Simulation summary

Task: estimate the HSE06+D3 result for VTcCl6 [C2].
Answer: unit cell volume 348.6 Å³, number of formula units Z 2 and volume per atom 21.79 Å³

Task: estimate the r2SCAN result for La2Ti3O9 [I23, no. 197].
Answer: unit cell volume (Z = 4) 746.5 Å³

Task: estimate the r2SCAN+rVV10 result for Tl4PbSe4 [P21/c, no. 14].
Answer: volume of the conventional unit cell (Z = 4) 1101 Å³

Q: What does PBEsol give for CdHgZn3S5 [R3m, no. 160]?
A: The cell volume (hexagonal axes, 30 atoms) is 644.1 Å³.